1. V2Al (space group I4/mmm): PBEsol lowest ω<sub>opt</sub>(Γ) (< 0 if imaginary) 271.8 1/cm, average linear thermal expansion coefficient at 300 K 6.747 10⁻⁶/K, macroscopic Grüneisen parameter at 300 K 1.177, heat capacity C<sub>p</sub> at 300 K 68.85 J/(mol K), entropy at 298.15 K 72.87 J/(mol K)